crystal; symmetry; theory; result
triclinic Cu2BiAlOSe3; #1; r²SCANh; "volume of the unit cell (Z = 1) 164.1 Å³; volume per atom 20.52 Å³"
rutile MgF2; P42/mnm; PET-MAD-S 1.6 (machine-learned potential); unit cell volume (Z = 2) 64.79 Å³
orthorhombic Nb6PdAu; #65; DFT-r2SCAN; "cell volume 278.7 Å³; number of formula units Z 2"
rhombohedral Li2CdSnSi2; #160; DFT-PBE; "cell volume V (hexagonal axes, 18 atoms) 374.5 Å³; volume per atom 20.81 Å³"
cubic calcium zirconate; -; DFT-HSE06; "cell volume V 69.10 Å³; number of atoms in the cell 5"
NaCl-type cesium chloride; -; DFT-PBEsol; unit-cell volume (8 atoms) 326.8 Å³
SrZrP2O8; P-3m1; MACE-MPA-0+D3(BJ) (machine-learned potential); "cell volume V 172.3 Å³; number of formula units Z 1; volume per atom 14.36 Å³"
hexagonal GaAl2N3; #186; DFT-HSE06; unit cell volume (Z = 2) 128.4 Å³